Calculated properties

When Sc3Co2Ge3 (Cmcm) is calculated with DFT (r2SCAN), the volume of the conventional unit cell (32 atoms) is 527.0 Å³.